Computed values

Mn3 O8 Pt1 (R-3m, #166) by r2SCAN+U+rVV10 => second-order elastic constant C11 345 GPa, second-order elastic constant C12 76.0 GPa, second-order elastic constant C13 27.4 GPa, second-order elastic constant C33 51.4 GPa, second-order elastic constant C44 15.1 GPa, second-order elastic constant C14 3.6 GPa
K4TlCl5 (Immm) by r2SCAN shifted to the HSE06 gap + SOC => refractive index along the a axis at 589 nm 1.70, refractive index along the b axis at 589 nm 1.73, refractive index n_c at 589 nm 1.70
Nd1 Tl1 (Pm-3m, #221) by r2SCAN => root-mean-square displacement of Nd along one axis at 0 K 0.041 Å, root-mean-square displacement of Tl along one axis at 0 K 0.041 Å
NiAs-type magnesium selenide by a fit to the RPA's screening (on r2SCAN's bands) => range-separation parameter of the model dielectric function 1.21 Å⁻¹
Au2 Ba1 Ga2 Hf1 (P-6m2, #187), (11-20)-oriented surface, 6.7 Å thick by HSE06 => electronic density of states near the Fermi level (within about 0.2 eV) 0.369 states/eV per atom
Co4PdNi (P-6m2), (11-20) surface, 6.3 Å film by BEEF-vdW => electronic density of states near the Fermi level (within about 0.2 eV) 1.076 states/eV per atom, spin polarization ratio near the Fermi energy -73.19 %, largest local magnetic moment (spin contribution) 1.923 Bohr magnetons
ordered Hf0.8Zr0.2S1.8Te0.2 (P3m1, #156) by HSE06+D3(BJ) => electronic density of states near the Fermi level (within about 0.4 eV) 0.149 states/eV per atom, G_H 31.18 GPa, aggregate Young's modulus Y (VRH) 75.70 GPa, second-order elastic constant C11 142.2 GPa, second-order elastic constant C12 25.11 GPa, second-order elastic constant C13 12.38 GPa
In1 Pd1 Pt1 Sc1 (F-43m, #216), -3.6% equibiaxial strain in (111) by r2SCAN => lowest optical-branch frequency at the BZ center (negative for an imaginary mode) 73.09 1/cm